DFT results

| formula | symmetry | system | theory | remark | result |
|---|---|---|---|---|---|
| Ti4CrRu3 | P4/mmm | - | r2SCAN | - | elastic constant (C11) 386 GPa; elastic constant (C12) 102 GPa; elastic constant (C13) 108 GPa; elastic constant (C33) 361 GPa; elastic constant (C44) 88.2 GPa; elastic constant (C66) 87.2 GPa |
| C7H5NO5 | No. 2 | +0.75% biaxial strain in the (001) plane | N12 | - | mean electron mass 4.02 m_e |
| Sr3Cu2Sc2O5S2 | No. 139 | - | r2SCAN+rVV10 | - | cohesive energy 5.77 eV per atom |
| ScOs5Al7 | No. 107 | - | r2SCAN | - | net moment 0.00 μB/atom |
| Ru3Co2Ni | No. 156 | - | MACE-MPA-0 (machine-learned potential) | - | volume 12.7 Å³/atom |
| NaNi(CO3)2 | No. 148 | - | r2SCAN+U | - | permittivity at 633 nm (ε1) 2.0; permittivity at 633 nm (ε2) 1.1 |
| La3PuO8 | No. 63 | - | r2SCAN+U | - | sizes of spin moments (with spin-orbit coupling, Pu) 1.11 μB |
| rock-salt HfN | No. 225 | -1.2% uniaxial strain along [111] | WC | - | density of states within about 0.2 eV of the Fermi level 0.301 states/eV per atom; mean Fermi velocity 10.81 10⁵ m/s; energy relative to the unstrained cell 1.717 meV/atom; uniaxial stress, positive in tension -3.999 GPa |
| Mn4(OH)9F7·H2O | P1 | - | r2SCAN+rVV10 | - | volume 9.4 Å³/atom |
| CdPb2S3 | No. 71 | -1.6% biaxial strain in the (001) plane | r2SCAN | - | lowest optical phonon at the zone centre (negative if imaginary) 34.35 cm⁻¹; mean electronic relative permittivity 11.72; long-wavelength refractive index (mean over directions) 3.423 |
| HfMo2 on AlSb(001) | - | - | r2SCAN with HSE06 band edges | this method failed its lab check | electron barrier 0.89 eV; hole barrier 0.68 eV |
| C12H10Eu2O16 | No. 2 | (1-10) facet, outermost layer H, subsurface half a plane of O and H | r2SCAN+rVV10 | - | surface energy 0.32 J/m2 |
| B-Ta2O5 | - | interstitial Zn atom (Zn_i), in the growth that favours it most | r2SCAN with HSE06 band edges | further charges may be stable | formation energy with Fermi level in mid gap -1.60 eV |
| Ba2TeSe3 | Immm | - | r2SCAN+rVV10 | - | energy of formation -1.58 eV/atom |
| GdCu2Sn2 | No. 129 | Gd-155 Mossbauer data | r2SCAN | - | isomer shift against a source in SmPd3 (Gd) 0.69 mm/s; quadrupole coupling (Gd) 2.33 mm/s; field gradient Vzz (Gd) 5.29 ×10²¹ V/m²; field gradient's asymmetry (Gd) 0.00 |
| Na2InPaTe4 | No. 10 | - | r2SCAN+rVV10 | - | states at Fermi level with spin-orbit coupling 0.43 per eV per atom |